Na4ZrSnSe6 [P1] | MACE-MPA-0 (machine-learned potential) | unit cell volume (12 atoms) 313.9 Å³
W2Ru7Co [P3m1] | PBEsol | unit cell volume 135.4 Å³ | number of formula units Z 1 | volume per atom 13.54 Å³
Y2CoCuSn2 [P21/m] | r²SCAN | unit cell volume 253.9 Å³ | number of atoms in the cell 12 | volume per atom 21.16 Å³
BiSb5WO12 [P1] | r²SCAN | volume of the conventional unit cell (19 atoms) 307.7 Å³ | volume per atom 16.19 Å³
NbW3Si4 [Pmm2] | PET-OMAD-S (machine-learned potential) | unit cell volume 119.2 Å³ | number of atoms in the cell 8
TiSnS2Te2 [C2] | r²SCAN | unit-cell volume 432.6 Å³ | number of formula units Z 2
pyrochlore Y2Pt2O7 | r²SCAN | cell volume V 1057 Å³ | number of formula units Z 8
Sm3Cu4Sn4 [Immm] | r²SCAN | cell volume (Z = 2) 466.8 Å³
Na2FeCdAs2 [P-4m2] | SevenNet-0 (machine-learned potential) | cell volume (6 atoms) 130.0 Å³ | volume per atom 21.67 Å³
silver perrhenate [I-42m] | r²SCAN | unit cell volume (Z = 2) 185.2 Å³
BaZnCd3 [I4mm] | LDA | volume of the conventional unit cell 245.5 Å³ | number of atoms in the cell 10
O1-NiO2 [P-3m1] | LDA+U (remark: doubtful: it relaxed to a cell whose proportions differ from the given one's by over 8%) | unit cell volume (3 atoms) 26.93 Å³